Simulation summary

* CaNiAl3 in #11: r2SCAN energy above the convex hull 38 meV per atom, atomisation energy per atom 3.96 eV atom⁻¹, N(E_F) 0.42 per eV per atom, band value of the electronic specific heat coefficient 5.00 mJ/(mol K²), density 3.33 g/cm3
* PtCu in Pmmn: r2SCAN lowest Γ-point phonon frequency excluding acoustic modes (imaginary reported as negative) 78.14 1/cm, orientation-averaged linear thermal expansion coefficient α_L(300 K) 11.04 10⁻⁶/K, Grüneisen parameter at room temperature 2.357, C_p(300 K) 50.00 J/(mol K), third-law entropy at 298.15 K 74.88 J/(mol K)
* Sc6Zn5Ga in #65: r2SCAN energy above the convex hull 0.0 meV per atom, atomisation energy per atom 3.32 eV atom⁻¹, N(E_F) 0.75 per eV per atom, band value of the electronic specific heat coefficient 21.1 mJ/(mol K²), density 4.99 g/cm3
* MoAl2 in #65: PBEsol+DMFT Sommerfeld constant 6.201 mJ/(mol K²)
* 2H-CuAlO2: r2SCAN+U, harmonic high-to-low edge ratio of the lowest vibrational band gap in r2SCAN with a Hubbard U correction (1 if no gap exists) 1, phonon zero-point energy E_ZP from r2SCAN with a Hubbard U correction 77.8 meV per atom, S_vib (298 K, r2SCAN+U) 65.2 J/(mol K); vs observed: CuAlO2 (R-3m): standard entropy = 67 J/(mol K) (298 K)
* Cu3Sn with Al substituted for 3 of the 10 Sn atoms: r2SCAN relative volume change upon formation from the pure elements -7.87 %, heat of formation -0.0551 eV/atom, decomposition energy (compound minus competing phases) 0.024 eV/atom
* BaAgInSn2 in #119: r2SCAN energy above the convex hull 35 meV per atom, atomisation energy per atom 3.20 eV atom⁻¹, N(E_F) 0.20 per eV per atom, band value of the electronic specific heat coefficient 2.35 mJ/(mol K²), density 6.81 g/cm3, SOC-corrected formation energy -0.436 eV atom⁻¹
* La5Zn2Te in #140: r2SCAN energy above the convex hull 43 meV per atom, atomisation energy per atom 3.71 eV atom⁻¹, N(E_F) 0.98 per eV per atom, band value of the electronic specific heat coefficient 18.56 mJ/(mol K²), density 6.43 g/cm3, SOC-corrected formation energy -0.596 eV atom⁻¹
* Ca8BiSb5 in #82: r2SCAN+rVV10 energy above the convex hull 22 meV per atom, atomisation energy per atom 3.61 eV atom⁻¹, N(E_F) 0.69 per eV per atom, band value of the electronic specific heat coefficient 22.8 mJ/(mol K²), density 4.47 g/cm3, SOC-corrected formation energy -1.170 eV atom⁻¹
* Ni4Ga3Ge in R3: r2SCAN, harmonic r2SCAN first phonon gap ω_top/ω_bottom (no gap = 1) 1, E_ZPE (r2SCAN) 33.2 meV per atom, entropy of lattice vibrations at 298 K at the r2SCAN level 248.0 J/(mol K)
* PdTi4S8 in F-43m: r2SCAN energy above the convex hull 39 meV per atom, atomisation energy per atom 4.95 eV atom⁻¹, N(E_F) 0.16 per eV per atom, band value of the electronic specific heat coefficient 4.8 mJ/(mol K²), density 3.66 g/cm3
* ZnFeIrO6 in #163: r2SCAN+U phonon entropy S_ph(50 K) 10.8 J/(mol K), phonon entropy S_ph(100 K) 41.4 J/(mol K), phonon entropy S_ph(200 K) 109.8 J/(mol K), phonon entropy S_ph(298 K) 171.0 J/(mol K), phonon entropy S_ph(600 K) 306.0 J/(mol K), phonon entropy S_ph(1000 K) 414.9 J/(mol K)
* MgRuO4 in #13: r2SCAN constant-volume heat capacity at 50 K 9.6 J/(mol K), constant-volume heat capacity at 100 K 36.0 J/(mol K), constant-volume heat capacity at 200 K 83.4 J/(mol K), constant-volume heat capacity at 298 K 109.8 J/(mol K), constant-volume heat capacity at 600 K 136.8 J/(mol K), constant-volume heat capacity at 1000 K 144.6 J/(mol K)
* antiperovskite Sr3SnO in Pm-3m: PBEsol orientation-averaged linear thermal expansion coefficient α_L(300 K) 15.21 10⁻⁶/K, Grüneisen parameter at room temperature 1.492, C_p(300 K) 121.15 J/(mol K), third-law entropy at 298.15 K 195.00 J/(mol K)
* IrSi3As3 in #8: r2SCAN, harmonic r2SCAN first phonon gap ω_top/ω_bottom (no gap = 1) 1.42, E_ZPE (r2SCAN) 48.1 meV per atom, entropy of lattice vibrations at 298 K at the r2SCAN level 172.2 J/(mol K)
* ScMg2Au8 in #12: r2SCAN energy above the convex hull 25 meV per atom, atomisation energy per atom 3.68 eV atom⁻¹, N(E_F) 0.29 per eV per atom, band value of the electronic specific heat coefficient 7.4 mJ/(mol K²), density 14.36 g/cm3, SOC-corrected formation energy -0.521 eV atom⁻¹